First-principles data

Calculations on elpasolite K2NaCrF6 with r2SCAN+rVV10 yield a largest site-resolved magnetic moment of 2.38 μ_B, a μ0M of 0.00 T and an energy gain of the FM state over the most stable alternative spin configuration of 0.0 meV per magnetic atom.
Calculations on orthorhombic Zr(BO3)F (space group Pmma, No. 51) with HSE06, of the electrons alone, at long wavelengths yield a double refraction of 0.330 and a n of 1.693.
With hybrid DFT (HSE06), we obtain for hexagonal KBaYF6 (space group P-6, No. 174) a calculated VBM–CBM gap of 8.93 eV.
Calculations on GaAlCl4 (space group P4/n) with DFT (r2SCAN) yield an optical dielectric constant of 3.04.
Calculations on B3 BeSe with DFT (PBEsol) yield a bulk modulus B of 79 GPa. Measurements on it find a bulk modulus of 92 GPa (zincblende).
Calculations on ZrSi2S6 (space group C2/m) with vdW-DF-cx yield a ρ of 2.95 g/cm3 and a N(EF) of 0.185 per eV per atom.
With r2SCAN+rVV10, we obtain for trigonal BiPtSe (space group P3m1, No. 156) a formation energy per atom of -0.33 eV per atom.
Calculations on rhombohedral TlInI2 (space group R-3m, No. 166) with hybrid DFT (HSE06) yield a calculated minimum vertical gap between the valence and conduction bands of 2.02 eV.